DFT results

cubic scandium monoxide (space group Fm-3m, #225) | r²SCAN | magnetic moment per atom 0.00 μB/atom
tetragonal PrRuSi (space group P4/nmm, #129) | r²SCAN (remark: 4f moments left out) | magnetic moment per atom 0.00 μB/atom